First-principles data

1. Ca₅(AsO₄)₃(O₂) [P6₃/m, No. 176]: r²SCAN cell volume V (Z = 2) 577.7 Å³
2. SnPbSSe [Cm, No. 8]: r²SCAN cell volume V 440.5 Å³, number of formula units Z 4
3. moncheite (PtTe₂): rMS-RPBEl cell volume V 74.22 Å³, number of formula units Z 1
4. PbVO₃Cl [Pnma, No. 62]: AM05 cell volume V 398.4 Å³, number of formula units Z 4
5. ordered Mg₀.₂Zn₀.₈S [Imm2, No. 44]: PET-OMat-S (machine-learned potential) cell volume V 415.3 Å³, number of atoms in the cell 20
6. Ba₃GeS₄O [R3m, No. 160]: PBEsol+U cell volume V (hexagonal axes, Z = 3) 747.9 Å³, volume per atom 27.70 Å³
7. Fr₂MnCl₆ [Fm-3m, No. 225]: HSE06 cell volume V 1200 Å³, number of formula units Z 4
8. SrAl₂SiSn [P3m1, No. 156]: PBEsol cell volume V 123.3 Å³, number of atoms in the cell 5
9. V₄SiC₂ [Cmcm, No. 63]: r²SCAN cell volume V (Z = 4) 304.1 Å³, volume per atom 10.86 Å³
10. NbMoSi [Ima2, No. 46]: r²SCAN cell volume V 184.1 Å³, number of formula units Z 4
11. Ruddlesden-Popper Sr₃Fe₂O₇: r²SCAN+U cell volume V 298.6 Å³, number of atoms in the cell 24
12. Zr6S [F222]: r²SCAN cell volume V (Z = 24) 3642 Å³
13. Zr₂Fe₁₅Al₂ [R-3m, No. 166]: r²SCAN cell volume V (hexagonal axes, 57 atoms) 760.4 Å³
14. C6H4F8N2O6 [P-1]: r²SCAN+D3(BJ) cell volume V (26 atoms) 273.9 Å³
15. Mg₃Zn₂O₅ [C2/m, No. 12]: PBE cell volume V 196.6 Å³, number of formula units Z 2, volume per atom 9.832 Å³
16. ScBiSe₃ [P2₁/m, No. 11]: PBEsol cell volume V (Z = 2) 271.4 Å³
17. SrAu₂Al₂ [I4/mmm, No. 139]: r²SCAN cell volume V (10 atoms) 217.7 Å³
18. FeVO₃F [Cmc2₁, No. 36]: PBE+U cell volume V 267.6 Å³, number of formula units Z 4
19. zinc blende BeO: r²SCAN cell volume V 54.70 Å³, number of atoms in the cell 8
20. MnNiGe [P-62m, No. 189]: r²SCAN cell volume V (9 atoms) 119.2 Å³
21. La6Pt3C [P21/c]: r²SCAN cell volume V 561.0 Å³, number of atoms in the cell 20
22. YZr₂Zn₆ [P6/mmm, No. 191]: r²SCAN cell volume V (Z = 1) 160.7 Å³
23. Zr₂SBr₂ [R-3m, No. 166]: r²SCAN+rVV10 cell volume V (hexagonal axes) 329.2 Å³, number of formula units Z 3, volume per atom 21.95 Å³
24. spinel MgIn₂O₄ [Fd-3m, No. 227]: r²SCAN cell volume V 715.6 Å³, number of atoms in the cell 56